compound; space group; theory; remark; result
SbAl₃N₂P₂; P3m1; PET-OMat-S (machine-learned potential); -; volume of the conventional unit cell (8 atoms) 127.8 Å³
LuAl3O6; R3; r2SCAN; -; volume of the conventional unit cell (hexagonal axes, 30 atoms) 285.4 Å³
FeMnCo₂Ni₈; P3̄1m; r2SCAN; -; "volume of the conventional unit cell 130.6 Å³; number of atoms in the cell 12"
Ca₂PCl; R3̄m; LDA; -; "volume of the conventional unit cell (hexagonal axes, 12 atoms) 280.0 Å³; volume per atom 23.34 Å³"
NaYZn₂F₈; I422; r2SCAN; -; volume of the conventional unit cell (Z = 2) 294.2 Å³
CuHg₂AlSe₄; I4̄2m; N12; -; "volume of the conventional unit cell 402.2 Å³; number of formula units Z 2"
C₇H₈N₄S; P2₁; r2SCAN+D3(BJ); -; volume of the conventional unit cell (40 atoms) 398.9 Å³
NaLi₂Se₂S₇; Imm2; MACE-MPA-0 (machine-learned potential); doubtful: it relaxed to a cell whose proportions differ from the given one's by over 8%; "volume of the conventional unit cell 600.1 Å³; number of formula units Z 2"
RuCoAg₂Al₆; P3m1; r2SCAN; -; "volume of the conventional unit cell 158.2 Å³; number of formula units Z 1"
In3AlSe6; Cm; LDA; -; "volume of the conventional unit cell 494.7 Å³; number of formula units Z 2; volume per atom 24.73 Å³"
beta-bismuth tetratitanate; -; r2SCAN; -; "volume of the conventional unit cell 414.8 Å³; number of formula units Z 2"
GePbC₂; R3m; rev-vdW-DF2; -; "volume of the conventional unit cell (hexagonal axes, Z = 3) 187.6 Å³; volume per atom 15.63 Å³"
Zn3SSeTe; Imm2; PBEsol; -; volume of the conventional unit cell (12 atoms) 275.1 Å³
Y₂Zr₂Rh; I4/mmm; r2SCAN; -; "volume of the conventional unit cell (10 atoms) 245.4 Å³; volume per atom 24.54 Å³"
Pd₂Bi; Cmc2₁; HISS; -; "volume of the conventional unit cell (Z = 8) 447.1 Å³; volume per atom 18.63 Å³"
germanium monosulfide; P6₃/mmc; PET-MAD-S 1.6 (machine-learned potential); -; volume of the conventional unit cell (4 atoms) 80.38 Å³